First-principles data

Compound, Symmetry, Method, Remark, Result
MgAg(110) on top of Li3P(0001), -, r2SCAN+rVV10, -, minimum interfacial distance 2.55 Å; interfacial dipole shift 1.84 eV
CaAg(CO3)2, "C2/c, #15", HSE06, -, calculated band gap Eg 1.5 eV
"amorphous Se-As-Ga (23 at.% As and 17 at.% Ga, balance Se)", -, r2SCAN+rVV10, a learned potential made the glass, density 4.534 g cm⁻³; Young's modulus E 22.042 GPa; mean coordination number (MCN) 2.723; mean nearest-neighbour bond distance 2.425 Å; per-atom formation energy -0.260 eV atom⁻¹
Ag3ZnIn, "P-1, #2", r²SCAN, -, Ag 4d partial density of states at the Fermi level per eV per Ag atom 0.034; Zn 3d partial density of states at the Fermi level per eV per Zn atom 0.005; In 5s partial density of states at the Fermi level per eV per In atom 0.085; In 5p partial density of states at the Fermi level per eV per In atom 0.36